According to vdW-DF-cx, InSbBr6 (C2) has a unit cell volume of 524.5 Å³ and a number of atoms in the cell of 16.
According to LDA, the Mg-Eu-Cu compound Mg2EuCu9 (P63/mmc) has a cell volume (24 atoms) of 330.1 Å³ and a volume per atom of 13.76 Å³.
At the r²SCAN+rVV10 level, TlPrHgTe3 (thallium praseodymium mercury telluride) (Cmcm) shows a unit cell volume (Z = 4) of 809.3 Å³.
According to PBE, MgZnW2O8 (magnesium zinc tungsten oxide) (P2) has a cell volume of 137.1 Å³ and a number of formula units Z of 1.
At the r²SCAN+SOC level, the Ca-Mg-Ga-Al compound CaMgGa2Al (F222) shows a unit cell volume (Z = 4) of 416.6 Å³.
At the PET-OMat-S (machine-learned potential) level, Pu3Ge (plutonium germanide) (P4mm) (remark: doubtful) shows a unit cell volume of 87.00 Å³ and a number of formula units Z of 1.
At the r²SCAN+rVV10 level, Ba3La9AsSe15 (R3) shows a unit-cell volume (hexagonal axes, Z = 3) of 2344 Å³ and a volume per atom of 27.91 Å³.
According to optB88-vdW, the Zr-Ir compound Zr2Ir (I4/mcm) has a unit cell volume (Z = 4) of 243.2 Å³.
According to r2SCAN, IrPdSi2 (iridium palladium silicide) (Pmn21) has a unit cell volume of 116.0 Å³ and a number of atoms in the cell of 8.
At the PET-OMAD-S+D3(BJ) (machine-learned potential) level, beta-Sn3N4 shows a volume of the unit cell of 228.2 Å³ and a number of atoms in the cell of 14.
At the r2SCAN level, YRu4Si2 (yttrium ruthenium silicide) (P42/mnm) shows a volume of the conventional unit cell (14 atoms) of 214.5 Å³.
According to r²SCAN+SOC, CdHg3S3Te (R3m) has a conventional cell volume (hexagonal axes) of 668.6 Å³ and a number of formula units Z of 3.